Simulation summary

## anti-B-sesquioxide-type trimagnesium dinitride
r2SCANh results
unit cell volume (Z = 6): 342.3 Å³

## monoclinic AgLa3O6 [P2/m, no. 10]
r²SCAN results
unit cell volume (Z = 1): 154.9 Å³

## orthorhombic AuBF4 [Ccc2, no. 37]
r²SCAN results
unit cell volume: 400.8 Å³
number of atoms in the cell: 24
volume per atom: 16.70 Å³

## tetragonal Tl2Pt [I4/mcm, no. 140]
r²SCAN results
unit cell volume (12 atoms): 270.9 Å³

## rhombohedral OsZr14Sb [R-3m, no. 166]
r²SCAN results
unit cell volume (hexagonal axes): 1070 Å³
number of formula units Z: 3
volume per atom: 22.30 Å³

## hexagonal MgPbSe2 [P63mc, no. 186]
PET-OMAD-S (machine-learned potential) results
unit cell volume: 253.6 Å³
number of atoms in the cell: 8

## orthorhombic Rb4ICl7 [Amm2, no. 38]
GGA-PBEsol results
unit cell volume: 880.1 Å³
number of atoms in the cell: 24

## Co5Mo3 [R32]
AM05 results
unit cell volume (hexagonal axes, 24 atoms): 288.2 Å³